Mn6Co3Sn7 (No. 166) by r2SCAN → cell volume V (hexagonal axes) 863.0 Å³, number of atoms in the cell 48
3R-molybdenum(IV) sulfide (No. 160) by LDA → cell volume V (hexagonal axes) 150.9 Å³, number of atoms in the cell 9, volume per atom 16.76 Å³
Be2MnF6 (C2) by r2SCAN+U → cell volume V (18 atoms) 227.5 Å³, volume per atom 12.64 Å³
YSc2AlN4 (No. 99) by PBE → cell volume V 95.48 Å³, number of formula units Z 1
TbAsO4 (I41/amd) by r2SCAN → cell volume V (24 atoms) 317.5 Å³, volume per atom 13.23 Å³
Li2AgCuBr4 (No. 31) by r2SCAN+rVV10 → cell volume V 399.4 Å³, number of formula units Z 2
InNbN2 (No. 194) by r2SCAN → cell volume V (Z = 2) 92.32 Å³, volume per atom 11.54 Å³
NbW8 (No. 139) by r2SCAN → cell volume V 290.0 Å³, number of atoms in the cell 18, volume per atom 16.11 Å³
Sr2GaGeN (No. 11) by r2SCAN → cell volume V (Z = 2) 233.6 Å³
Ba2CaSrNb2O9 (No. 164) by HSE06 → cell volume V 228.5 Å³, number of formula units Z 1
YScAl2N4 (No. 123) by PBEsol → cell volume V 87.71 Å³, number of atoms in the cell 8
YTaBi2O8 (Cmm2) by SevenNet-0 (machine-learned potential) → cell volume V 353.6 Å³, number of atoms in the cell 24
Ca4Nb4Sn3Ge (Amm2) by r2SCAN → cell volume V 581.4 Å³, number of formula units Z 2
Ga4Al2N3Sb3 (No. 8) by r2SCAN → cell volume V 442.5 Å³, number of atoms in the cell 24
L12 Pt3Al by vdW-DF3-opt2 → cell volume V (4 atoms) 59.36 Å³
copper gallium disulfide (CuGaS2) (No. 166) by HSE06 → cell volume V (hexagonal axes, 12 atoms) 233.3 Å³
ordered HfS1.5Se0.5 (No. 8) by PBE+D3(BJ) → cell volume V (12 atoms) 265.5 Å³
PrAsTe (No. 62) by r2SCAN+rVV10 → cell volume V (Z = 4) 330.8 Å³
Zn35NbO36 (No. 8) by r2SCAN → cell volume V 1725 Å³, number of formula units Z 2
Rb2SnH5F (No. 107) by PET-OMat-S (machine-learned potential) → cell volume V (18 atoms) 333.1 Å³
Th3As4 (No. 220) by r2SCAN → cell volume V (Z = 4) 705.9 Å³
Ca2Al2Te5 (No. 164) by PET-OMAD-S+D3(BJ) (machine-learned potential) → cell volume V (Z = 1) 273.7 Å³
V6Pd3NiAg2 (No. 12) by r2SCAN → cell volume V 334.1 Å³, number of formula units Z 2
antimony (Sb) (No. 221) by AM05 → cell volume V (1 atom) 28.72 Å³
SrScSiBO6 (No. 14) by r2SCAN → cell volume V 439.2 Å³, number of formula units Z 4
ordered Mg0.75Cd0.25O (No. 10) by PBE → cell volume V 171.9 Å³, number of atoms in the cell 16
cadmium(II) sulfide (CdS) (No. 160) by MS-B86bl → cell volume V (hexagonal axes) 624.9 Å³, number of atoms in the cell 24
Y2Sc6SbAs7 (No. 44) by PBEsol → cell volume V 685.9 Å³, number of formula units Z 2
Ti4MoNi (P4/mmm) by r2SCAN → cell volume V 91.88 Å³, number of atoms in the cell 6
Sr3MgGe2 (Pn-3m) by PBEsol → cell volume V 398.0 Å³, number of atoms in the cell 12
α′-aluminium hydride by r2SCAN → cell volume V 468.5 Å³, number of atoms in the cell 48
CuZn3Ga (No. 63) by LDA → cell volume V (Z = 4) 273.9 Å³